1. Hf3Ni2Cu3 (P-62m, #189): r2SCAN bulk modulus 147 GPa
2. GaN(000-1) contacted by Pt2Te3: r2SCAN with HSE06 band edges (remark: this method failed its lab check) electron barrier 2.49 eV, hole barrier 0.66 eV
3. Ca2ZnSnO5 (Cmc2_1, #36): r2SCAN + SOC valence spin splitting 0.00 meV, conduction spin splitting 0.00 meV
4. ε-Cu3Sn (Pmmn): r2SCAN elastic constant (C44) 36.3 GPa, elastic constant (C55) 56.6 GPa, elastic constant (C66) 62.8 GPa
5. Yb2CrH6 (Fm-3m, #225): HSE06 computed least direct gap 1.42 eV
6. EuRh2 (Fd-3m): r2SCAN+U mean spins with what they induce (Eu) 6.4 μB
7. BaNiZn (P63/mmc): r2SCAN computed band gap 0.00 eV
8. Ca9Pd (P6_3/mcm, #193): r2SCAN density 1.93 g/cm³, energy above competing phases 18 meV/atom, cohesive energy 2.44 eV/atom, states at Fermi level 0.89 per eV per atom
9. rutile SnO2: r2SCANh computed least direct gap 2.79 eV; vs measured: band gap = 3.6 eV (n-type)
10. MgH4C4O6 (C2/c, #15), hole carriers: r2SCAN + SOC (remark: The holes are so heavy that they may hop rather than move in bands, which the calculation assumes) highest power factor over relaxation time (300 K) 8.0 ×10¹⁰ W/(m K² s)
11. MgFeRuSi (F-43m, #216), double counting: fixed, bands: r2scan, kelvin: 600: r2SCAN+DMFT at 600 K with a fixed double counting, paramagnetic paramagnet's gap by DMFT 0.0 eV, paramagnet's largest lasting local moment along one axis by DMFT 0.83 μB, largest instantaneous local moment along one axis by DMFT 1.80 μB
12. Ba2GaSe3 (P2_1/c, #14): r2SCAN volume 34.8 Å³/atom
13. CrRh4Pt4 (I4/mmm): r2SCAN + SOC magnetic anisotropy constant 3.24 MJ/m³, magnetic anisotropy energy 2.6 meV per magnetic atom
14. Cs3LiMoWO8 (P3m1, #156): r2SCAN (remark: without LO-TO splitting) top optical phonon 956 cm-1
15. CaCr2O4 spinel: r2SCAN+U effective density of valence states at 300 K 6.5e+20 per cm³, distance to the next valence band of its spin 0.15 eV, distance to the valence top of the other spin 1.56 eV
16. MnRu2Ir5 (I4/mmm, #139): r2SCAN interband ε2 (3 eV) 24, interband ε2 (5 eV) 6.8